When Mg<sub>3</sub>MoN<sub>4</sub>(010) (space group Pmn2<sub>1</sub>, No. 31) is calculated with r2SCAN+rVV10, the surface IP is 4.80 eV. When Mn<sub>3</sub>PdPt<sub>12</sub> (space group P4/mmm, No. 123) is calculated with r2SCAN, the incompressibility is 232 GPa. When alpha-magnesium bismuthide (space group P-3m1, No. 164) is calculated with r2SCAN+SOC (remark: The undoped crystal's own electrons and holes change the coefficient by 10 μV/K or more up to 10²⁰ per cm³ at 300 K, up to 10²⁰ at 600 K and up to 10²⁰ at 900 K, and the second set's often at heavier doping and lower temperature too. Those values, of which some even have their sign reversed, hang on the overlap, and on giving electrons and holes the same relaxation time. r2SCAN can close a real gap. HSE06 gives these bands no gap), the S<sub>a</sub> (undoped, 300 K) is -71 μV/K, the S<sub>a</sub> (undoped, 600 K) is -102 μV/K, the S<sub>a</sub> (undoped, 900 K) is -117 μV/K, the intrinsic Seebeck coefficient along the c axis at 300 K is -26 μV/K, the intrinsic Seebeck coefficient along the c axis at 600 K is -44 μV/K and the intrinsic Seebeck coefficient along the c axis at 900 K is -54 μV/K. When Ti<sub>3</sub>PO<sub>2</sub> (space group P-3m1, No. 164) is calculated with r2SCAN, the P-site V<sub>zz</sub> is -0.92 ×10²¹ V/m², the asymmetry parameter of the electric field gradient at P is 0.04, the O-site V<sub>zz</sub> is -1.15 ×10²¹ V/m², the asymmetry parameter of the electric field gradient at O is 0.19, the O quadrupolar coupling magnitude is 0.714 MHz and the frequency of the uppermost O NQR line is 0.213 MHz. We ran the Bethe-Salpeter equation (on r2SCAN's bands) on Cs<sub>2</sub>Te<sub>2</sub> (space group Pbam, No. 55) (gap: HSE06) and found that its E<sub>b</sub>^BSE (lowest singlet exciton) is 0.666 eV, its splitting between the lowest singlet and the lowest bright exciton is 653 meV, its offset above S<sub>1</sub> of the lowest singlet exciton that is not optically dark is 4 meV, its total oscillator strength per unit volume of the lowest-energy bright exciton is 1.95 per nm³, its oscillator strength f of the lowest-energy bright exciton, maximized over light polarization is 5.9 per nm³ and its singlet–triplet energy gap ΔE<sub>ST</sub> is 432.4 meV. We ran r2SCAN+rVV10 on cubic GaAs(110) grown on tetragonal ZnSnAs<sub>2</sub>(110) and found that its interface separation work (W<sub>sep</sub>) is 1.61 J/m^2, its d<sub>min</sub> across the interface is 2.44 angstrom and its interface dipole Δ is 0.02 eV. When Ba<sub>11</sub>InSb<sub>2</sub>As<sub>7</sub> (space group Iba2, No. 45) is calculated with r2SCAN+rVV10, the phonon mean free path at 50% cumulative lattice thermal conductivity at 300 K (BTE, r2SCAN) is 28.2 nm and the four-phonon contribution to the total scattering rate of heat-carrying phonons at 300 K (BTE, r2SCAN) is 10.3 %. We ran r2SCAN on Mn<sub>2</sub>Co<sub>3</sub>Al (space group P6<sub>3</sub>/mmc, No. 194) and found that its ΔH<sub>f</sub> is -0.21 eV per atom. We ran BEEF-vdW on TaRu<sub>2</sub>(001) (space group I4<sub>1</sub>/amd, No. 141) (12.0-Å-thick slab) and found that its work function is 5.02 eV. When NiPdSi<sub>2</sub> (space group Pmc2<sub>1</sub>, No. 26) is calculated with r2SCAN, the incompressibility is 172 GPa. When C<sub>18</sub>H<sub>14</sub>Cl<sub>2</sub>N<sub>2</sub>Pd (space group C2/c, No. 15) is calculated with r2SCAN+rVV10, the Cl quadrupolar coupling magnitude is 36.6 MHz and the frequency of the uppermost Cl NQR line is 18.4 MHz. When Sr2AuN (space group Cmcm) is calculated with r2SCAN, the elastic modulus c<sub>11</sub> is 89.4 GPa, the elastic modulus c<sub>12</sub> is 28.1 GPa, the elastic modulus c<sub>13</sub> is 27.8 GPa, the elastic modulus c<sub>22</sub> is 94.2 GPa, the elastic modulus c<sub>23</sub> is 37.3 GPa and the elastic modulus c<sub>33</sub> is 97.8 GPa. When Rb<sub>2</sub>Pa<sub>2</sub>O<sub>5</sub>F<sub>2</sub> (space group I4/mmm, No. 139) is calculated with r2SCAN, the ΔE<sub>hull</sub> is 34 meV/atom, the E<sub>coh</sub> is 6.23 eV per atom, the mass density is 5.81 g/cm³ and the formation energy with SOC is -3.498 eV per atom. We ran r2SCAN+SOC on free holes in Sr<sub>8</sub>CaP<sub>6</sub> (space group R-3, No. 148) (remark: The undoped crystal's own electrons and holes change the coefficient by 10 μV/K or more up to 10¹⁸ per cm³ at 900 K, and the second set's often at heavier doping and lower temperature too. Those values hang on the gap, and on giving electrons and holes the same relaxation time. r2SCAN usually makes a gap too narrow. HSE06 gives these bands a gap of 1.23 eV) and found that its thermopower at 300 K for a doping level of 1e+18 cm⁻³ is 455 μV/K, its thermopower at 300 K for a doping level of 1e+19 cm⁻³ is 262 μV/K, its thermopower at 300 K for a doping level of 1e+20 cm⁻³ is 101 μV/K and its thermopower at 300 K for a doping level of 1e+21 cm⁻³ is 24 μV/K. We ran r2SCAN+rVV10 on I4/mmm Y2BiO2(101) on P-3m1 MgAl2C2(0001) and found that its minimum atom–atom distance between film and substrate is 1.86 angstrom and its interface dipole Δ is -0.92 eV. When chromium(III) fluoride (CrF<sub>3</sub>) (space group R-3c, No. 167) is calculated with rVV10 (remark: in its own antiferromagnetic order), the net magnetization is 0.00 Bohr magnetons per atom.